Within r²SCAN, Ca₃Zn₃Sc₂S₉ (No. 15) is found to have a conventional cell volume (Z = 4) of 1447 Å³. Within GGA-PBEsol, Al₂PAs (No. 12) is found to have a volume of the conventional unit cell (16 atoms) of 356.4 Å³ and a volume per atom of 22.27 Å³. Pd₂Ga₃ (No. 164) was studied in GGA-PBEsol, where its volume of the conventional unit cell (Z = 1) equals 80.41 Å³ and its volume per atom equals 16.08 Å³. Within HSE06, HfTa₃SiB₃O₁₆ (No. 115) is found to have a volume of the unit cell (Z = 1) of 222.7 Å³.